crystal & space group & theory & result \\
\hline
Rb$_2$PoSe$_4$ & C2/m, monoclinic & r2SCAN+rVV10 & unit cell volume 454.7 Å³; number of atoms in the cell 14 \\
Li$_2$ZrF$_6$ (dilithium hexafluorozirconate) & P-31m, trigonal & r2SCANh & unit cell volume (Z = 1) 97.83 Å³ \\
Ti4In & Immm & PBEsol & unit cell volume (Z = 2) 175.4 Å³; volume per atom 17.54 Å³ \\
CrBa$_2$S$_4$ & Cmcm, orthorhombic & r²SCAN & unit cell volume 840.3 Å³; number of formula units Z 4 \\
K$_2$Mg$_2$PBi & P4mm, tetragonal & LDA & unit cell volume (Z = 1) 164.7 Å³; volume per atom 27.45 Å³ \\
PbBaPI & Pmm2, orthorhombic & rev-vdW-DF2 & unit cell volume (4 atoms) 195.0 Å³; volume per atom 48.75 Å³ \\
InSbSnS & R3m, rhombohedral & r²SCAN & unit cell volume (hexagonal axes, 12 atoms) 370.3 Å³ \\
TlTi$_6$Sb & Pm-3, cubic & r²SCAN & unit cell volume (8 atoms) 146.2 Å³; volume per atom 18.27 Å³ \\
monoclinic aluminum chloride & C2/m & PET-MAD-S 1.6+D3(BJ) (machine-learned potential) & unit cell volume (Z = 4) 353.3 Å³; volume per atom 22.08 Å³ \\
Pb$_2$Ca & P6$_3$/mmc, hexagonal & PET-OMat-S (machine-learned potential) & unit cell volume (6 atoms) 197.1 Å³ \\
PtNiGeO$_5$ & Pc, monoclinic & r2SCAN+U & unit cell volume 192.6 Å³; number of formula units Z 2 \\
α-quartz-type gallium(III) arsenate & P3$_1$21, trigonal & vdW-DF3-opt2 & unit cell volume (18 atoms) 246.2 Å³ \\